Simulation summary

r2SCAN run on Ta5Sb4 (I4/m, #87) finished: Ta 5d partial density of states at the Fermi level per eV per Ta atom = 0.57, Sb 5s partial density of states at the Fermi level per eV per Sb atom = 0.015, Sb 5p partial density of states at the Fermi level per eV per Sb atom = 0.10